Computed values

rhombohedral FeVO$_3$ (#161); r2SCAN meta-GGA; cell volume V (hexagonal axes, 30 atoms) 298.5 Å³; volume per atom 9.950 Å³